{"formula": "Ni16Ca5H19", "sg": "P4/mmm", "case": "double counting: fixed, bands: pbesol, kelvin: 600", "xc": "PBEsol+DMFT at 600 K with a fixed double counting, paramagnetic", "paramagnet's gap by DMFT [eV]": 0.0, "mass enhancement by DMFT": 1.80, "electronic heat capacity coefficient γ by DMFT, per formula unit [mJ/(mol K²)]": 103.1, "paramagnet's largest lasting local moment along one axis by DMFT [μB]": 0.30, "largest instantaneous local moment along one axis by DMFT [μB]": 1.01}